First-principles data

CrON (C2/m) by GW (G0W0@r2SCAN) → Z<sub>VBM</sub> 0.72, quasiparticle weight at the conduction band minimum 0.67
Mg<sub>3</sub>IrGa<sub>3</sub> (C2/m) by DFT-r2SCAN → width of the energy range where the principal components of Re ε differ in sign 0.00 eV, absorptive part ε<sub>2</sub> of the interband dielectric function averaged from 800 to 2500 nm 44
V8Ga3 (C2/m) by DFT-r2SCAN → worst-axis ρ<sub>0λ</sub> 55.6 ×10⁻¹⁶ Ω m²
ordered Si<sub>0.4</sub>Ge<sub>0.6</sub> (R3m) by HSE12 → calculated direct gap E<sub>g</sub>,dir 1.681 eV
Cu2ZnSiSe3S (Cm), electrons by r2SCAN with spin–orbit coupling → S at carrier concentration 1e+18 cm⁻³ and T = 300 K -262 μV/K, S at carrier concentration 1e+19 cm⁻³ and T = 300 K -100 μV/K, S at carrier concentration 1e+20 cm⁻³ and T = 300 K -45 μV/K
Mg<sub>2</sub>Zn<sub>2</sub>In (P4/mbm) by DFT-r2SCAN → bare plasma frequency ω<sub>pl</sub> 7.15 eV, root-mean-square Fermi velocity 10.8 ×10⁵ m/s, ρ·λ 11.2 ×10⁻¹⁶ Ω m², plasma frequency along the direction where it is lowest 6.31 eV, plasma frequency along the direction where it is highest 8.58 eV, ρλ along the most favorable axis 8.35 ×10⁻¹⁶ Ω m²
Sc<sub>2</sub>Ti<sub>2</sub>N<sub>3</sub> (C2/m) by DFT-r2SCAN → superconducting energy gap 0.025 meV, relative spread of the superconducting gap 190 %, London magnetic penetration depth 86 nm, SC coherence length (ξ) 1800 nm, electronic specific heat coefficient γ including electron-phonon enhancement 9.0 mJ/(K² mol of formula units), sum of the spin-up and spin-down DOS at the Fermi energy 0.41 per eV per atom
amorphous B<sub>0.56</sub>Al<sub>0.44</sub>O<sub>x</sub> by r2SCAN with HSE06's shift (remark: a learned potential made the glass) → calculated Tauc gap energy E<sub>T</sub> 6.814 eV, RI at 633 nm 1.569
ordered Cd<sub>0.25</sub>Mg<sub>0.75</sub>S<sub>0.75</sub>Se<sub>0.25</sub> (R3m) by SevenNet-0 (machine-learned potential) → lowest zone-centre optic mode frequency (negative when imaginary) 41.50 1/cm
Sr<sub>2</sub>Fe(PO<sub>4</sub>)<sub>3</sub> (C2/c) by r2SCAN+U → electron effective mass m<sub>e</sub>* at 13° from the (001) normal 16 mₑ, electron effective mass m<sub>e</sub>* along the b direction 22 mₑ
YPO4 (Cmcm) by DFT-r2SCAN → yttrium electric field gradient (V<sub>zz</sub>) -6.02 ×10²¹ V/m², quadrupole asymmetry parameter for yttrium 0.92, phosphorus electric field gradient (V<sub>zz</sub>) 0.82 ×10²¹ V/m², quadrupole asymmetry parameter for phosphorus 0.37
Ni8Si (I4/mmm), neutral Ni vacancy (next to 11 Ni and 1 Si), 27-atom cell, Ni-rich by DFT-r2SCAN → E<sub>f</sub> 1.74 eV